[DFT-r2SCAN] Cu2ZnSiSeS3 (space group P1, triclinic): unit cell volume (Z = 1) = 149.4 Å³
[BEEF-vdW] CuAl3Te5 (space group P1, triclinic): unit cell volume (Z = 1) = 280.0 Å³
[DFT-r2SCAN] NaY3SiS7 (space group P63): volume of the conventional unit cell (24 atoms) = 491.8 Å³, volume per atom = 20.49 Å³
[r2SCAN+rVV10] BaBeO2 (space group Cmce, orthorhombic): unit cell volume (32 atoms) = 411.2 Å³, volume per atom = 12.85 Å³
[DFT-PBEsol] Sc5SbAs3S (space group Imm2): cell volume V (Z = 2) = 405.6 Å³
[PET-OMAD-S (machine-learned potential)] ScBi3Se6 (space group P2_1/m, monoclinic): unit cell volume (Z = 2) = 533.6 Å³
[DFT-PBE] PbGeSe2 (space group P4/mmm): unit cell volume = 106.5 Å³, number of formula units Z = 1
[rev-vdW-DF2] rock-salt ScAs (space group Fm-3m): unit cell volume (8 atoms) = 163.7 Å³